Calculated properties

At the PBEsol+DMFT level, Cu2STe (space group P-4m2) shows an electronic heat capacity coefficient γ of 4.992 mJ/(mol K²).
At the r2SCAN+U level, Bi2 Cu1 Ir1 O6 (space group P-1) shows an energy above hull of 97 meV/atom, a states at Fermi level of 0.15 per eV per atom, an unenhanced Sommerfeld coefficient of 3.5 mJ/(mol K²), a density of 10.14 g/cm³ and a formation energy with spin-orbit coupling of -1.007 eV/atom.
At the r2SCAN+U level, Mn1 Ni1 O6 Sb1 (space group P-31c) shows an energy above hull of 154 meV/atom, a states at Fermi level of 0.41 per eV per atom, an unenhanced Sommerfeld coefficient of 8.73 mJ/(mol K²), a density of 5.86 g/cm³ and a formation energy with spin-orbit coupling of -1.417 eV/atom.
At the r2SCAN level, Cr1 Fe4 V5 (space group P4/mmm) shows an energy above hull of 26 meV/atom, a cohesive energy of 4.62 eV/atom, a states at Fermi level of 0.58 per eV per atom, an unenhanced Sommerfeld coefficient of 13.6 mJ/(mol K²) and a density of 6.88 g/cm³.
At the PET-OMAD-S (machine-learned potential) level, Al2 Li1 Pt1 (space group Fm-3m) shows a lowest optical phonon at the zone centre (negative if imaginary) of 191.5 cm⁻¹, a mean linear thermal expansion coefficient at 300 K of 12.33 10⁻⁶/K, a mean Grüneisen parameter at 300 K of 1.714, a heat capacity at constant pressure at 300 K of 88.08 J/(mol K) and an entropy at 298.15 K of 101.92 J/(mol K).
According to r2SCAN, Nb6Mo5Pd (space group Immm) has an energy above hull of 22 meV/atom, a cohesive energy of 6.05 eV/atom, a states at Fermi level of 0.50 per eV per atom, an unenhanced Sommerfeld coefficient of 14.3 mJ/(mol K²) and a density of 9.50 g/cm³.
According to r2SCAN+rVV10, ordered MgSe0.75S0.25 (space group R3m) has an isochoric heat capacity (50 K) of 12.6 J/(mol K), an isochoric heat capacity (100 K) of 26.2 J/(mol K), an isochoric heat capacity (200 K) of 40.6 J/(mol K), an isochoric heat capacity (298 K) of 45.2 J/(mol K), an isochoric heat capacity (600 K) of 48.6 J/(mol K) and an isochoric heat capacity (1000 K) of 49.4 J/(mol K).
At the r2SCAN+rVV10 level, Nb7 S12 (space group C2/m) shows an energy above hull of 18 meV/atom, a cohesive energy of 5.74 eV/atom, a states at Fermi level of 0.48 per eV per atom, an unenhanced Sommerfeld coefficient of 21.7 mJ/(mol K²) and a density of 4.80 g/cm³.
According to PBEsol+DMFT, Nb1 P2 Sc1 (space group R3m) has an electronic heat capacity coefficient γ of 0.424 mJ/(mol K²).
At the PBEsol+DMFT level, Cr1 N4 Ta4 W3 (space group I4mm) (biaxial ε_∥ = -1.5%, (001) plane) (remark: doubtful: the k-mesh, or the interpolation on it, may be too coarse) shows an electronic heat capacity coefficient γ of 11.33 mJ/(mol K²).
According to r2SCAN, As4 Cl2 Cu4 La5 O4 (space group I4/mmm) has an energy above hull of 0.0 meV/atom, a cohesive energy of 5.34 eV/atom, a states at Fermi level of 0.15 per eV per atom, an unenhanced Sommerfeld coefficient of 6.8 mJ/(mol K²) and a density of 6.49 g/cm³.
According to r2SCAN, Ba8 O24 Sb4 Zr3 (space group I4/mmm) has an isochoric heat capacity (50 K) of 164 J/(mol K), an isochoric heat capacity (100 K) of 390 J/(mol K), an isochoric heat capacity (200 K) of 659 J/(mol K), an isochoric heat capacity (298 K) of 788 J/(mol K), an isochoric heat capacity (600 K) of 916 J/(mol K) and an isochoric heat capacity (1000 K) of 952 J/(mol K).
At the PBEsol+DMFT level, Mo1 O6 V2 (space group P-31m) shows an electronic heat capacity coefficient γ of 83.934 mJ/(mol K²).
According to r2SCAN+U+rVV10, Mn4SiO4(TeO3)Br2 (space group P21/m) has a vibrational entropy (50 K) of 44 J/(mol K), a vibrational entropy (100 K) of 125 J/(mol K), a vibrational entropy (200 K) of 267 J/(mol K), a vibrational entropy (298 K) of 376 J/(mol K), a vibrational entropy (600 K) of 604 J/(mol K) and a vibrational entropy (1000 K) of 788 J/(mol K).
According to r2SCAN, Nb6 Ni6 Ta1 (space group R-3m) has an energy above hull of 0.0 meV/atom, a cohesive energy of 5.95 eV/atom, a states at Fermi level of 0.89 per eV per atom, an unenhanced Sommerfeld coefficient of 27.3 mJ/(mol K²), a density of 9.73 g/cm³ and a formation energy with spin-orbit coupling of -0.226 eV/atom.
At the r2SCAN level, Y4Pd2Ga5 (space group P2/m) shows an energy above hull of 157 meV/atom, a cohesive energy of 4.24 eV/atom, a states at Fermi level of 0.53 per eV per atom, an unenhanced Sommerfeld coefficient of 13.6 mJ/(mol K²) and a density of 6.53 g/cm³.
At the a learned potential, harmonic, on a structure that the potential relaxed and DFT didn't level, In1 La3 Te6 (space group P2_12_12) shows a ratio of the lowest phonon gap's upper edge to its lower (1 if there is no gap) by a learned potential of 1.13, a zero-point energy by a learned potential of 19.1 meV per atom and a vibrational entropy at 298 K by a learned potential of 449 J/(mol K).
At the PBEsol+DMFT level, MoAg (space group P21/m) shows an electronic heat capacity coefficient γ of 3.004 mJ/(mol K²).
At the r2SCAN level, Fe3 Ge2 (space group R-3m) shows an energy above hull of 24 meV/atom, a cohesive energy of 4.39 eV/atom, a states at Fermi level of 0.51 per eV per atom, an unenhanced Sommerfeld coefficient of 6.00 mJ/(mol K²) and a density of 7.53 g/cm³.
At the r2SCAN level, La1 Zn3 (space group Cmcm) shows an energy above hull of 21 meV/atom, a cohesive energy of 2.45 eV/atom, a states at Fermi level of 0.82 per eV per atom, an unenhanced Sommerfeld coefficient of 7.72 mJ/(mol K²) and a density of 6.93 g/cm³.
According to r2SCAN, Ag5 Ni3 (space group Cmmm) has an energy above hull of 286 meV/atom, a cohesive energy of 3.25 eV/atom, a states at Fermi level of 0.69 per eV per atom, an unenhanced Sommerfeld coefficient of 12.96 mJ/(mol K²) and a density of 10.11 g/cm³.
According to r2SCAN, Ca2 Rh1 Sr1 (space group Cmcm) has an energy above hull of 26 meV/atom, a cohesive energy of 3.11 eV/atom, a states at Fermi level of 0.59 per eV per atom, an unenhanced Sommerfeld coefficient of 5.52 mJ/(mol K²) and a density of 3.50 g/cm³.
According to r2SCAN, C4 Ti3 V1 (space group Cmmm) has a heat capacity at constant pressure at 300 K of 141.6 J/(mol K), a specific heat at 300 K of 0.584 J/(g K) and an electrons part of heat capacity of 1.6 J/(mol K).
According to r2SCAN, Al75W25 amorphous alloy (remark: a learned potential made the glass; some cells are partly ordered) has a states at Fermi level of 0.34 per eV per atom and a bare Sommerfeld coefficient of 0.96 ×10⁻⁴ k_B/K per atom.